Calculated properties

With r²SCAN, we obtain for AgIrAsO<sub>6</sub> (No. 163) an absolute local spin moment on Ir including SOC of 0.56 μB. Calculations on holes in CuInTeS (No. 9) with r²SCAN+SOC (remark: The undoped crystal's own electrons and holes change the coefficient by 10 μV/K or more up to 10¹⁸ per cm³ at 600 K and up to 10¹⁹ at 900 K, and the second set's often at heavier doping and lower temperature too. Those values, of which some even have their sign reversed, hang on the gap, and on giving electrons and holes the same relaxation time. r2SCAN usually makes a gap too narrow. HSE06 gives these bands a gap of 1.00 eV) yield a highest power factor normalised by the relaxation time at room temperature of 12 ×10¹⁰ W/(m K² s), a highest power factor normalised by the relaxation time at 600 K of 36 ×10¹⁰ W/(m K² s) and a highest power factor normalised by the relaxation time at 900 K of 59 ×10¹⁰ W/(m K² s). In the lab, Be2SiO4 (phenakite, R-3) shows a density of 3 g/cm³ (natural, approximate). With r²SCAN, we obtain for Be<sub>2</sub>SiO<sub>4</sub> (No. 122) a calculated density of 3.22 g/cc, an energy above the lowest-energy combination of other phases of 75 meV per atom and an E<sub>coh</sub> of 6.31 eV per atom. Calculations on Y<sub>8</sub>PtP<sub>3</sub>Se<sub>4</sub> (No. 166) with r²SCAN yield a N(E<sub>F</sub>) including spin-orbit coupling of 0.47 per eV per atom. With SevenNet-0 (machine-learned potential), we obtain for Tl<sub>2</sub>BiOF<sub>5</sub> (No. 107) a V/N of 21.3 Å3/atom. With r²SCAN with hybrid band edges, we obtain for amorphous Al0.7Hf0.3O1N0.43 on 4H-SiC (remark: a learned potential made the glass) a valence-band offset (4H-SiC minus Al<sub>0.7</sub>Hf<sub>0.3</sub>O<sub>1</sub>N<sub>0.43</sub>) of 1.557 eV. With r²SCAN+U, we obtain for ZnV<sub>3</sub>O<sub>8</sub> (No. 45) a square root of the a-axis mean-square displacement of Zn at 298 K of 0.084 Å, a r.m.s. amplitude of vibration of zinc parallel to the b axis at 298 K of 0.092 Å, an rms vibrational amplitude of zinc in the c direction at 298 K of 0.083 Å, a square root of the a-axis mean-square displacement of V at 298 K of 0.069 Å, a r.m.s. amplitude of vibration of vanadium parallel to the b axis at 298 K of 0.066 Å and an rms vibrational amplitude of vanadium in the c direction at 298 K of 0.070 Å. With r²SCAN, we obtain for Pd2AuIn2 (Cmc21) an ω<sub>p</sub> of 5.61 eV, a root-mean-square Fermi velocity of 8.20 ×10⁵ m/s, a figure of merit ρ<sub>0λ</sub> of 13.4 ×10⁻¹⁶ Ω m², a min. plasma freq. of 4.67 eV, a maximum Drude plasma frequency of 6.47 eV and an electrical resistivity times electron mean free path (ρ·λ) for transport along the best axis of 11.0 ×10⁻¹⁶ Ω m². Calculations on KSrAs (F-43m) with LDA yield a K<sub>0</sub> of 30 GPa. Calculations on SrCu2OSe (Cmcm) with r²SCAN yield a minimum Cu–O interatomic distance of 2.02 Å, a minimum Cu–Se interatomic distance of 2.48 Å and a minimum Sr–O interatomic distance of 2.64 Å. Calculations on half-Heusler TiPtSn with r²SCAN yield a Fröhlich coupling constant α for electrons of 0.245, a polaron binding energy E<sub>pol</sub> (electron) of 7.0 meV, an e⁻ polaron eff. mass of 0.74 m0, an α<sub>h</sub> of 0.337, a h⁺ polaron binding energy of 9.7 meV and a polaronic hole mass of 1.4 m0. Calculations on amorphous La72Si28 oxide with r²SCAN+rVV10 (remark: a learned potential made the glass) yield a mass density (ρ) of 5.484 g/cc, a Young's modulus E of 78.434 GPa, a cation coordination number (mean) of 6.137, a mean bond distance of 2.340 Å and an E<sub>form</sub> of -3.575 eV per atom. Calculations on MnCr<sub>2</sub>O<sub>8</sub> (No. 147) (for T = 300 K) with r²SCAN+U+rVV10 yield a median velocity of phonons carrying heat along the best-conducting direction of 2.5 km s⁻¹ and a median relaxation time τ of the heat carriers in the direction of maximum thermal conductivity of 8.0 ps. Calculations on Na<sub>2</sub>UTiS<sub>4</sub> (No. 10) with r²SCAN yield an E<sub>coh</sub> of 4.68 eV per atom, a calculated density of 4.52 g/cc and a DFT+SOC formation energy of -1.664 eV per atom. With PBEsol, we obtain for ordered Hf<sub>0.5</sub>Zr<sub>0.5</sub>Ni<sub>2</sub>B<sub>2</sub> (No. 65) (sheared by +3.6% between the [001] and [010] axes) a frequency of the lowest Γ-point optical mode (negative values denote imaginary frequencies) of 145.2 cm^-1. With DD-RSH-CAM, we obtain for the H interstitial in InSiTe (No. 166) a (−/+) CTL above the VBM of 0.43 eV and a (−/+) CTL below the CBM of 0.49 eV.